Calculated properties

According to r2SCAN+rVV10, Bi8GaB23S48 (P1) has a net magnetisation of 0.00 μB per formula unit.

At the r2SCAN meta-GGA level, BaGdCo3B3F (P4/nmm) (remark: the magnetic order is undecided) shows a net magnetisation of 7.12 μB per formula unit.

According to PW91, MnZn3 (Pm-3m, no. 221) (remark: not the ground state) has a net magnetisation of 2.63 μB per formula unit.

According to r2SCAN+rVV10, Mg2Zn3SeS4 (Cm, no. 8) has a net magnetisation of 0.00 μB per formula unit.

According to DFT-LDA, orthorhombic copper metagermanate (Pmma, no. 51) (remark: not the ground state) has a net magnetisation of 0.00 μB per formula unit.

At the GGA-PBEsol level, LaMn3Ge2 (P63/mmc, no. 194) shows a net magnetisation of 5.19 μB per formula unit.

At the r2SCAN meta-GGA level, Lu4Nb3O12(AsO4) (P1, no. 1) shows a net magnetisation of 0.00 μB per formula unit.

At the HSE06 hybrid DFT level, FeNi4Al3 (Cmmm) (remark: not the ground state) shows a net magnetisation of 4.68 μB per formula unit.